DFT results

LaBiOS2 (space group P4/nmm)
functional: r2SCAN+rVV10
largest principal effective mass of holes: 8.54 m0
energy separation to the next band at the valence band maximum: 0.14 eV
closest approach in energy of the next band to the lowest conduction band in the vicinity of the CBM: 0.00 eV
minimum splitting between the top two valence bands near the VBM: 0.00 eV
average effective mass of the heavier carrier: 0.24 m0

NaGeAsS (space group P3m1)
functional: r2SCAN meta-GGA
atomic volume: 24 Å³ per atom